First-principles data

At the PET-OMat-S (machine-learned potential) level, fluorite PaO₂ shows a cell volume V of 162.8 Å³ and a number of atoms in the cell of 12.
According to r2SCAN meta-GGA, Sc2Mg5Al [Amm2] has a unit cell volume (Z = 2) of 345.0 Å³.
According to SOGGA, ordered LuSe₀.₅S₀.₅ [P4/mmm] has a cell volume V (4 atoms) of 79.71 Å³ and a volume per atom of 19.93 Å³.
At the r2SCAN meta-GGA level, Ba₂CeO₈ [I4̄2m] shows a unit cell volume (22 atoms) of 397.1 Å³ and a volume per atom of 18.05 Å³.
At the HSE12s level, GaCuPtMg [F4̄3m] shows a volume of the unit cell of 234.5 Å³ and a number of atoms in the cell of 16.
According to r2SCAN meta-GGA, Nb₂LiNaO₆ [Pc] has a volume of the unit cell (20 atoms) of 227.8 Å³ and a volume per atom of 11.39 Å³.
At the r2SCAN meta-GGA level, In₉Au₁₁ [C2/m] shows a unit cell volume (Z = 2) of 840.0 Å³ and a volume per atom of 21.00 Å³.
At the r2SCAN meta-GGA level, AsPO5 [P212121] shows a unit cell volume of 315.3 Å³ and a number of formula units Z of 4.
At the vdW-DF3-opt1 level, TiMgH₆ [R3̄] shows a volume of the conventional unit cell (hexagonal axes, Z = 3) of 207.0 Å³.
At the PET-OMAD-S (machine-learned potential) level, Ga₃ZnTi₂ [P2/m] shows a volume of the unit cell of 89.37 Å³, a number of atoms in the cell of 6 and a volume per atom of 14.90 Å³.
At the r2SCAN+rVV10 level, Bi₄Te₃Se₃ [R3m] shows a cell volume V (hexagonal axes) of 959.4 Å³ and a number of formula units Z of 3.
According to r2SCAN meta-GGA, In₂Ni₃Sb [Cmcm] has a cell volume of 411.1 Å³ and a number of atoms in the cell of 24.
At the r2SCAN meta-GGA level, AlMoGe₂ [P4₂nm] shows a unit cell volume of 303.5 Å³ and a number of atoms in the cell of 16.
According to DFT (PBEsol), Ni₃Co [R3̄m] has a unit cell volume (hexagonal axes) of 124.6 Å³ and a number of atoms in the cell of 12.
According to r2SCAN+D3(BJ), ZnCaSe₂ [R3̄m] has a conventional cell volume (hexagonal axes) of 262.4 Å³, a number of formula units Z of 3 and a volume per atom of 21.86 Å³.
At the r2SCAN+D3(BJ) level, C26H16Te2 [P2/c] shows a unit cell volume of 1003 Å³ and a number of atoms in the cell of 88.